Calculated properties

1. VTi2HfO8 (P-4m2, #115): PET-OMat-S (machine-learned potential) volume of the unit cell (12 atoms) 147.4 Å³
2. BaIr2As2 (I4/mmm): r2SCAN volume of the unit cell (Z = 2) 214.9 Å³, volume per atom 21.49 Å³